Calculated properties

When Cs2YF5 in P4/mmm is calculated with r²SCAN, the energy above hull is 58 meV/atom, the cohesive energy is 4.91 eV/atom and the density is 3.70 g/cm³.

When Tb4OsBr4 in C2/c is calculated with r2SCAN+rVV10, the hole mass (along c) is 0.67 m_e, the hole mass (along a) is 38 m_e and the hole mass (along b) is 43 m_e.